First-principles data

WMo3Se4S4 (P3m1, #156)
functional: r2SCAN and r2SCAN+rVV10
static relative permittivity: 12.3

SrGaAlTeSe3 (Aem2, #39), cell parameters taken from SrInAlTeSe3
functional: DFT-PBEsol
static relative permittivity: 12.4

Al2Se5 (I4/m, #87), (001) in-plane biaxial strain of +1%, no out-of-plane cell relaxation
functional: PBEsol+D3(BJ)-ATM
static relative permittivity: 20.0

CaGeTe2 (Pm, #6)
functional: r2SCAN and r2SCAN+rVV10
static relative permittivity: 25.5

ternary skutterudite Ge3Ir2S3 (R-3)
functional: DFT-r2SCAN
static relative permittivity: 16.9

CsCaInBr2Cl4 (C2, #5)
functional: DFT-PBEsol
static relative permittivity: 6.4

CuNbO3 (P2_1/c, #14)
functional: DFT-r2SCAN
static relative permittivity: 45.9

BiSiSe3 (R-3)
functional: r2SCAN and r2SCAN+rVV10
static relative permittivity: 21.7